Calculated properties

compound & symmetry & theory & result \\
\hline
alpha-potassium erbium tungstate & - & r2SCAN meta-GGA & 11 component of the elastic stiffness tensor in Voigt notation 139 GPa; 12 component of the elastic stiffness tensor in Voigt notation 63.5 GPa; 13 component of the elastic stiffness tensor in Voigt notation 79.2 GPa; 22 component of the elastic stiffness tensor in Voigt notation 186 GPa; 23 component of the elastic stiffness tensor in Voigt notation 94.9 GPa; 33 component of the elastic stiffness tensor in Voigt notation 183 GPa \\
Y2P & R-3m & r2SCAN+rVV10 & 11 component of the elastic stiffness tensor in Voigt notation 106 GPa; 12 component of the elastic stiffness tensor in Voigt notation 46.2 GPa; 13 component of the elastic stiffness tensor in Voigt notation 30.7 GPa; 33 component of the elastic stiffness tensor in Voigt notation 100 GPa; 44 component of the elastic stiffness tensor in Voigt notation 30.4 GPa; 14 component of the elastic stiffness tensor in Voigt notation -8.3 GPa \\
Cu$_{5}$Sn$_{2}$S$_{7}$ & C2 & r2SCAN meta-GGA & 44 component of the elastic stiffness tensor in Voigt notation 41.4 GPa; 55 component of the elastic stiffness tensor in Voigt notation 26.2 GPa; 66 component of the elastic stiffness tensor in Voigt notation 42.6 GPa; 15 component of the elastic stiffness tensor in Voigt notation -11.6 GPa; 25 component of the elastic stiffness tensor in Voigt notation 0.4 GPa; 35 component of the elastic stiffness tensor in Voigt notation 11.1 GPa \\
MgRuRhSn & F-43m & r2SCAN meta-GGA & 11 component of the elastic stiffness tensor in Voigt notation 286 GPa; 12 component of the elastic stiffness tensor in Voigt notation 115 GPa; 44 component of the elastic stiffness tensor in Voigt notation 108 GPa \\
Ca$_{2}$RhZn & P2$_{1}$/m & r2SCAN meta-GGA & 46 component of the elastic stiffness tensor in Voigt notation 2.0 GPa \\
Y$_{3}$RhIr$_{2}$Zn$_{2}$In & Amm2 & r2SCAN meta-GGA & 11 component of the elastic stiffness tensor in Voigt notation 143 GPa; 12 component of the elastic stiffness tensor in Voigt notation 101 GPa; 13 component of the elastic stiffness tensor in Voigt notation 99.7 GPa; 22 component of the elastic stiffness tensor in Voigt notation 154 GPa; 23 component of the elastic stiffness tensor in Voigt notation 91.5 GPa; 33 component of the elastic stiffness tensor in Voigt notation 161 GPa \\
C$_{14}$H$_{18}$Br$_{2}$I$_{2}$N$_{2}$ & P$\bar{1}$ & r2SCAN+rVV10 & 24 component of the elastic stiffness tensor in Voigt notation -5.5 GPa; 25 component of the elastic stiffness tensor in Voigt notation 2.1 GPa; 26 component of the elastic stiffness tensor in Voigt notation -5.5 GPa; 34 component of the elastic stiffness tensor in Voigt notation -0.1 GPa; 35 component of the elastic stiffness tensor in Voigt notation 0.9 GPa; 36 component of the elastic stiffness tensor in Voigt notation -1.7 GPa \\
YbRhGe & Pnma & r2SCAN meta-GGA & 11 component of the elastic stiffness tensor in Voigt notation 178 GPa; 12 component of the elastic stiffness tensor in Voigt notation 68.6 GPa; 13 component of the elastic stiffness tensor in Voigt notation 80.6 GPa; 22 component of the elastic stiffness tensor in Voigt notation 169 GPa; 23 component of the elastic stiffness tensor in Voigt notation 109 GPa; 33 component of the elastic stiffness tensor in Voigt notation 155 GPa \\
Ti$_{3}$NiPt$_{2}$GaAl$_{2}$ & Amm2 & r2SCAN meta-GGA & 44 component of the elastic stiffness tensor in Voigt notation 86.4 GPa; 55 component of the elastic stiffness tensor in Voigt notation 95.9 GPa; 66 component of the elastic stiffness tensor in Voigt notation 94.8 GPa \\
Ba$_{2}$YGaS$_{5}$ & Cmc2$_{1}$ & r2SCAN+rVV10 & 11 component of the elastic stiffness tensor in Voigt notation 104 GPa; 12 component of the elastic stiffness tensor in Voigt notation 29.3 GPa; 13 component of the elastic stiffness tensor in Voigt notation 33.8 GPa; 22 component of the elastic stiffness tensor in Voigt notation 62.2 GPa; 23 component of the elastic stiffness tensor in Voigt notation 37.2 GPa; 33 component of the elastic stiffness tensor in Voigt notation 64.8 GPa \\
Sc3Cu4Si2 & P-62m & r2SCAN meta-GGA & 11 component of the elastic stiffness tensor in Voigt notation 189 GPa; 12 component of the elastic stiffness tensor in Voigt notation 65.2 GPa; 13 component of the elastic stiffness tensor in Voigt notation 92.0 GPa; 33 component of the elastic stiffness tensor in Voigt notation 188 GPa; 44 component of the elastic stiffness tensor in Voigt notation 88.9 GPa \\
Ni$_{2}$Rh$_{2}$IrPt$_{2}$ & C2/m & r2SCAN meta-GGA & 44 component of the elastic stiffness tensor in Voigt notation 142 GPa; 55 component of the elastic stiffness tensor in Voigt notation 94.0 GPa; 66 component of the elastic stiffness tensor in Voigt notation 141 GPa; 15 component of the elastic stiffness tensor in Voigt notation -38.9 GPa; 25 component of the elastic stiffness tensor in Voigt notation -7.8 GPa; 35 component of the elastic stiffness tensor in Voigt notation 10.1 GPa \\
NaIn(IO$_{3}$)$_{4}$ & P2$_{1}$/c & r2SCAN+rVV10 & 44 component of the elastic stiffness tensor in Voigt notation 51.4 GPa; 55 component of the elastic stiffness tensor in Voigt notation 21.0 GPa; 66 component of the elastic stiffness tensor in Voigt notation 21.9 GPa; 15 component of the elastic stiffness tensor in Voigt notation -0.5 GPa; 25 component of the elastic stiffness tensor in Voigt notation 2.3 GPa; 35 component of the elastic stiffness tensor in Voigt notation 0.8 GPa \\
Ca$_{5}$Sn$_{4}$ & C2/m & r2SCAN meta-GGA & 11 component of the elastic stiffness tensor in Voigt notation 60.3 GPa; 12 component of the elastic stiffness tensor in Voigt notation 24.3 GPa; 13 component of the elastic stiffness tensor in Voigt notation 28.8 GPa; 22 component of the elastic stiffness tensor in Voigt notation 79.6 GPa; 23 component of the elastic stiffness tensor in Voigt notation 21.3 GPa; 33 component of the elastic stiffness tensor in Voigt notation 68.3 GPa \\
AlSiO3(OH) & P21/c & r2SCAN meta-GGA & 46 component of the elastic stiffness tensor in Voigt notation -26.5 GPa \\
HgZnSn$_{2}$Sb$_{4}$ & I$\bar{4}$ & r2SCAN+rVV10 & 16 component of the elastic stiffness tensor in Voigt notation 0.1 GPa \\
Tm(OH)$_{2}$Cl & Pnma & r2SCAN+rVV10 & 44 component of the elastic stiffness tensor in Voigt notation 59.3 GPa; 55 component of the elastic stiffness tensor in Voigt notation 23.6 GPa; 66 component of the elastic stiffness tensor in Voigt notation 34.9 GPa \\
Cu$_{2}$Al$_{2}$Te$_{3}$S & C2 & r2SCAN+rVV10 & 46 component of the elastic stiffness tensor in Voigt notation 0.1 GPa \\
Mg$_{3}$Rh$_{4}$Cu & Pmmm & r2SCAN meta-GGA & 44 component of the elastic stiffness tensor in Voigt notation 37.3 GPa; 55 component of the elastic stiffness tensor in Voigt notation 92.8 GPa; 66 component of the elastic stiffness tensor in Voigt notation 93.8 GPa \\
platinum tetrafluoride & Fdd2 & r2SCAN meta-GGA & 44 component of the elastic stiffness tensor in Voigt notation 21.2 GPa; 55 component of the elastic stiffness tensor in Voigt notation 14.3 GPa; 66 component of the elastic stiffness tensor in Voigt notation 40.8 GPa \\
CoFeY2Ge2C & Cm & r2SCAN meta-GGA & 11 component of the elastic stiffness tensor in Voigt notation 212 GPa; 12 component of the elastic stiffness tensor in Voigt notation 48.3 GPa; 13 component of the elastic stiffness tensor in Voigt notation 42.7 GPa; 22 component of the elastic stiffness tensor in Voigt notation 214 GPa; 23 component of the elastic stiffness tensor in Voigt notation 98.5 GPa; 33 component of the elastic stiffness tensor in Voigt notation 179 GPa \\
C$_{14}$H$_{14}$N$_{2}$Na$_{2}$O$_{5}$ & Pc & r2SCAN+rVV10 & 46 component of the elastic stiffness tensor in Voigt notation 0.2 GPa \\
pyrochlore samarium zirconate & - & r2SCAN meta-GGA & 11 component of the elastic stiffness tensor in Voigt notation 309 GPa; 12 component of the elastic stiffness tensor in Voigt notation 112 GPa; 44 component of the elastic stiffness tensor in Voigt notation 95.2 GPa \\
CaPdSeO$_{6}$ & P312 & r2SCAN meta-GGA & 11 component of the elastic stiffness tensor in Voigt notation 272 GPa; 12 component of the elastic stiffness tensor in Voigt notation 124 GPa; 13 component of the elastic stiffness tensor in Voigt notation 65.2 GPa; 33 component of the elastic stiffness tensor in Voigt notation 135 GPa; 44 component of the elastic stiffness tensor in Voigt notation 49.7 GPa; 15 component of the elastic stiffness tensor in Voigt notation -12.2 GPa \\
TbCrB4 & Pbam & r2SCAN meta-GGA & 44 component of the elastic stiffness tensor in Voigt notation 215 GPa; 55 component of the elastic stiffness tensor in Voigt notation 213 GPa; 66 component of the elastic stiffness tensor in Voigt notation 232 GPa \\
V2Te3 & C2/m & r2SCAN+rVV10 & 44 component of the elastic stiffness tensor in Voigt notation 36.3 GPa; 55 component of the elastic stiffness tensor in Voigt notation 4.7 GPa; 66 component of the elastic stiffness tensor in Voigt notation 12.0 GPa; 15 component of the elastic stiffness tensor in Voigt notation 1.4 GPa; 25 component of the elastic stiffness tensor in Voigt notation 2.6 GPa; 35 component of the elastic stiffness tensor in Voigt notation 0.4 GPa \\
Co$_{3}$Si & Fm$\bar{3}$m & r2SCAN meta-GGA & 11 component of the elastic stiffness tensor in Voigt notation 302 GPa; 12 component of the elastic stiffness tensor in Voigt notation 187 GPa; 44 component of the elastic stiffness tensor in Voigt notation 149 GPa \\
CoNiPd & C2/m & r2SCAN meta-GGA & 44 component of the elastic stiffness tensor in Voigt notation 47.7 GPa; 55 component of the elastic stiffness tensor in Voigt notation 102 GPa; 66 component of the elastic stiffness tensor in Voigt notation 114 GPa; 15 component of the elastic stiffness tensor in Voigt notation -30.6 GPa; 25 component of the elastic stiffness tensor in Voigt notation 13.2 GPa; 35 component of the elastic stiffness tensor in Voigt notation 18.0 GPa \\
Ba$_{4}$AlSn$_{3}$ & Pmm2 & r2SCAN meta-GGA & 44 component of the elastic stiffness tensor in Voigt notation 13.9 GPa; 55 component of the elastic stiffness tensor in Voigt notation 12.7 GPa; 66 component of the elastic stiffness tensor in Voigt notation 30.0 GPa \\
Ca$_{3}$Ag$_{3}$Au$_{2}$ & P$\bar{6}$2m & r2SCAN meta-GGA & 11 component of the elastic stiffness tensor in Voigt notation 89.8 GPa; 12 component of the elastic stiffness tensor in Voigt notation 41.6 GPa; 13 component of the elastic stiffness tensor in Voigt notation 44.0 GPa; 33 component of the elastic stiffness tensor in Voigt notation 68.2 GPa; 44 component of the elastic stiffness tensor in Voigt notation 28.4 GPa \\
C12H12CuN2O6 & Cc & r2SCAN+rVV10 & 46 component of the elastic stiffness tensor in Voigt notation 13.7 GPa \\
SrLa2Rh4As4 & Pmmm & r2SCAN meta-GGA & 11 component of the elastic stiffness tensor in Voigt notation 146 GPa; 12 component of the elastic stiffness tensor in Voigt notation 58.7 GPa; 13 component of the elastic stiffness tensor in Voigt notation 61.8 GPa; 22 component of the elastic stiffness tensor in Voigt notation 180 GPa; 23 component of the elastic stiffness tensor in Voigt notation 90.4 GPa; 33 component of the elastic stiffness tensor in Voigt notation 192 GPa \\